{"formula": "monoclinic Si1 Sr1 Zr1", "sg": "P2₁/m, No. 11", "xc": "DFT-r2SCAN", "remark": "the magnetic order is undecided", "magnetic moment [μB/atom]": 0.02}